First-principles data

Mg8Bi in I4/mmm was studied in r2SCAN, where its plasma energy ħω_p equals 5.89 eV, its root-mean-square Fermi velocity equals 8.99 ×10⁵ m/s, its ρ0 × λ equals 13.7 ×10⁻¹⁶ Ω m², its lowest plasma frequency ωp equals 5.59 eV, its largest principal value of ωp equals 6.47 eV and its resistivity scaling figure of merit ρλ for the best axis equals 11.4 ×10⁻¹⁶ Ω m².
Mn3Pd2Pt3 in Cmmm, No. 65 was studied in r2SCAN, where its plasma energy ħω_p equals 4.28 eV, its root-mean-square Fermi velocity equals 4.53 ×10⁵ m/s, its ρ0 × λ equals 14.0 ×10⁻¹⁶ Ω m², its lowest plasma frequency ωp equals 4.13 eV, its largest principal value of ωp equals 4.37 eV and its resistivity scaling figure of merit ρλ for the best axis equals 13.0 ×10⁻¹⁶ Ω m².
Within r2SCAN, Y6Co2Pt in Immm is found to have a plasma energy ħω_p of 1.55 eV, a root-mean-square Fermi velocity of 1.69 ×10⁵ m/s, a ρ0 × λ of 38.0 ×10⁻¹⁶ Ω m², a lowest plasma frequency ωp of 1.18 eV, a largest principal value of ωp of 1.79 eV and a resistivity scaling figure of merit ρλ for the best axis of 29.0 ×10⁻¹⁶ Ω m².
Within r2SCAN, Ta3Mn2Rh in P4/mmm, No. 123 is found to have a plasma energy ħω_p of 3.61 eV, a root-mean-square Fermi velocity of 3.65 ×10⁵ m/s, a ρ0 × λ of 15.2 ×10⁻¹⁶ Ω m², a lowest plasma frequency ωp of 2.23 eV, a largest principal value of ωp of 4.13 eV and a resistivity scaling figure of merit ρλ for the best axis of 11.8 ×10⁻¹⁶ Ω m².